Calculated properties

## monoclinic TiO
Meep, on r2SCAN+U with the gap of HSE06 results
wire grid polarizer contrast ratio at 365 nm: 13.3 dB
wire-grid transmission for the passed polarisation at 365 nm: 61 %

## Co2N (Pbcn)
DFT-r2SCAN results
NN Co–N separation: 1.87 Å